AuCaP (Cmcm) by CAM-B3LYP -> volume of the conventional unit cell 253.8 Å³, number of atoms in the cell 12
ZnLa3Si3 (Imm2) by r²SCAN -> volume of the conventional unit cell 343.4 Å³, number of formula units Z 2
WTc4 (I4/m) by r²SCAN -> unit cell volume (Z = 2) 146.5 Å³
RaBaTe6 (P-4) by mBEEF -> volume of the conventional unit cell 305.3 Å³, number of formula units Z 1, volume per atom 38.16 Å³